- Na$_2$MgSn$_2$S$_6$ (C2/m): r2SCAN energy above hull 0.0 meV/atom, cohesive energy 3.58 eV/atom, density 3.40 g/cm³, formation energy with spin-orbit coupling -1.017 eV/atom
- Ba$_2$LaInS$_5$ (Cmc2$_1$): r²SCAN+rVV10 energy above hull 24 meV/atom, cohesive energy 5.02 eV/atom, density 4.61 g/cm³
- ordered Mg$_{0.75}$Zn$_{0.25}$O (Pmmm): r2SCAN energy above hull 23 meV/atom, cohesive energy 4.86 eV/atom, density 4.47 g/cm³
- PbCo3(CO3)4 (R32): r²SCAN+U energy above hull 34 meV/atom, density 4.83 g/cm³, formation energy with spin-orbit coupling -1.486 eV/atom
- Al$_2$S$_2$BrCl (Cm): r²SCAN+rVV10 energy above hull 20 meV/atom, cohesive energy 4.11 eV/atom, density 2.60 g/cm³
- K$_3$Sm$_2$HoO$_6$ (C2/m): r2SCAN (remark: 4f levels left out) energy above hull 3 meV/atom, density 5.65 g/cm³
- Cs$_2$HfTe$_3$O$_{12}$ (R$\bar{3}$m): r2SCAN energy above hull 0.0 meV/atom, cohesive energy 4.50 eV/atom, density 6.13 g/cm³, formation energy with spin-orbit coupling -1.785 eV/atom
- Ag2PtF6 (R-3): r²SCAN+rVV10 energy above hull 0.0 meV/atom, cohesive energy 3.42 eV/atom, density 7.15 g/cm³, formation energy with spin-orbit coupling -1.458 eV/atom
- Mg3SeS2 (Immm): r2SCAN energy above hull 15 meV/atom, cohesive energy 3.86 eV/atom, density 3.22 g/cm³
- defect chalcopyrite CdGa$_2$Se$_4$: r²SCAN+rVV10 energy above hull 0.0 meV/atom, cohesive energy 3.33 eV/atom, density 5.28 g/cm³ [observed: density 5.32 g/cm³ (defect chalcopyrite)]
- Na$_4$PaU$_3$N$_8$ (R$\bar{3}$m): r2SCAN energy above hull 0.0 meV/atom, cohesive energy 5.40 eV/atom, density 7.84 g/cm³, formation energy with spin-orbit coupling -1.349 eV/atom
- RbLiPuBr$_5$ (C2/c): r²SCAN+rVV10 energy above hull 57 meV/atom, cohesive energy 3.57 eV/atom, density 4.36 g/cm³, formation energy with spin-orbit coupling -1.858 eV/atom
- TlBiCo2Cl8 (R-3): r²SCAN+U+rVV10 energy above hull 73 meV/atom, density 4.29 g/cm³, formation energy with spin-orbit coupling -0.997 eV/atom
- Cs$_2$Li$_2$HfS$_4$ (C2/m): r2SCAN energy above hull 34 meV/atom, cohesive energy 4.17 eV/atom, density 4.47 g/cm³, formation energy with spin-orbit coupling -1.649 eV/atom
- Ho$_3$InS$_6$ (Pnnm): r2SCAN (remark: 4f levels left out) energy above hull 14 meV/atom, density 6.33 g/cm³
- Y$_2$WO$_6$ (P2$_1$2$_1$2$_1$): r2SCAN energy above hull 25 meV/atom, cohesive energy 6.99 eV/atom, density 6.51 g/cm³, formation energy with spin-orbit coupling -3.290 eV/atom [observed: Y2WO6 (P2/c): formation enthalpy -2929 kJ/mol; Y2WO6 (P21/m): density 6630 kg/m³]
- Bi$_2$CuO$_4$ (I4cm): r2SCAN energy above hull 88 meV/atom, cohesive energy 3.91 eV/atom, density 8.35 g/cm³, formation energy with spin-orbit coupling -0.962 eV/atom [observed: Bi2CuO4 (kusachiite, P4/ncc): density 8.5 g/cm³]
- BaBePH (P3m1): r2SCAN energy above hull 0.0 meV/atom, cohesive energy 3.70 eV/atom, density 4.25 g/cm³
- Cs$_3$LaPu$_2$Te$_6$ (C2/m): r²SCAN+rVV10 energy above hull 0.0 meV/atom, cohesive energy 3.98 eV/atom, density 5.97 g/cm³, formation energy with spin-orbit coupling -1.545 eV/atom
- Cs2CrSnCl6 (I4/mmm): r²SCAN+U+rVV10 energy above hull 31 meV/atom, density 3.68 g/cm³, formation energy with spin-orbit coupling -1.702 eV/atom
- Ba(OH)Br (Pnma): r2SCAN energy above hull 0.0 meV/atom, cohesive energy 4.35 eV/atom, density 4.43 g/cm³
- Li14MgSi4 (I-42d): r2SCAN energy above hull 0.0 meV/atom, cohesive energy 2.51 eV/atom, density 1.28 g/cm³
- Ta$_2$O$_2$(SO$_4$)$_3$ (Pna2$_1$): r2SCAN energy above hull 0.0 meV/atom, cohesive energy 5.30 eV/atom, density 4.47 g/cm³, formation energy with spin-orbit coupling -1.903 eV/atom
- RbGeH2 (C2): r²SCAN+rVV10 energy above hull 23 meV/atom, cohesive energy 2.58 eV/atom, density 2.80 g/cm³
- Rb$_3$Tb$_2$TmTe$_6$ (C2/m): r²SCAN+rVV10 (remark: 4f levels left out) energy above hull 0.0 meV/atom, density 5.72 g/cm³
- CdPt(PO$_4$)$_2$ (C2/m): r2SCAN energy above hull 11 meV/atom, cohesive energy 4.80 eV/atom, density 5.79 g/cm³, formation energy with spin-orbit coupling -1.789 eV/atom
- Ba$_4$LaCrTi$_4$O$_{15}$ (Cmmm): r²SCAN+U energy above hull 8 meV/atom, density 6.20 g/cm³
- K₃O₈RbSe₂ (#164): r2SCAN energy above hull 40 meV/atom, cohesive energy 3.73 eV/atom, density 3.11 g/cm³
- Ba$_2$VO$_3$(PO$_4$) (Cm): r2SCAN energy above hull 74 meV/atom, cohesive energy 5.87 eV/atom, density 4.05 g/cm³
- K$_4$AcNp$_3$O$_{12}$ (C2/m): r²SCAN+U energy above hull 35 meV/atom, density 6.45 g/cm³
- C9H19ClN2O2S2Si (Pc): r²SCAN+rVV10 energy above hull 190 meV/atom, cohesive energy 4.27 eV/atom, density 1.47 g/cm³
- Cl₇Cs₃U (No. 8): r²SCAN+U energy above hull 51 meV/atom, density 3.47 g/cm³